- Sn<sub>2</sub>S<sub>3</sub>Te in Pm: optPBE-vdW unit cell volume (6 atoms) 163.4 Å³, volume per atom 27.23 Å³
- ZrMnSi in Pnma: DFT-r2SCAN unit cell volume (Z = 4) 194.8 Å³, volume per atom 16.23 Å³
- In<sub>2</sub>SiO<sub>5</sub> in Immm: DFT-r2SCAN conventional cell volume 191.7 Å³, number of atoms in the cell 16
- nickel(II) pyrophosphate in P-31m: DFT-r2SCAN volume of the conventional unit cell (Z = 1) 128.2 Å³
- Mg3Y3LuCo2 in Pm: PET-OMat-S (machine-learned potential) unit cell volume 211.8 Å³, number of atoms in the cell 9
- LiSc(CN<sub>2</sub>)<sub>2</sub> in C2/m: r2SCAN+D4 volume of the unit cell 178.7 Å³, number of atoms in the cell 16
- Cs3KNa2P3H3 in R3: DFT-PBEsol volume of the unit cell (hexagonal axes) 993.1 Å³, number of formula units Z 3
- 1T-TiTe2 in P-3m1: optB88-vdW volume of the conventional unit cell 84.60 Å³, number of atoms in the cell 3, volume per atom 28.20 Å³
- GaAl2InAs2PSb in Pm: PET-OMat-S (machine-learned potential) unit cell volume (8 atoms) 207.5 Å³
- SiGe in R-3m: DFT (LDA) cell volume V (hexagonal axes) 250.1 Å³, number of atoms in the cell 12
- TaNiSi4 in R-3m: DFT-PBEsol unit cell volume (hexagonal axes) 263.6 Å³, number of formula units Z 3
- lead(II,IV) oxide in C2/m: r2SCAN+rVV10 unit cell volume (Z = 2) 237.0 Å³, volume per atom 16.93 Å³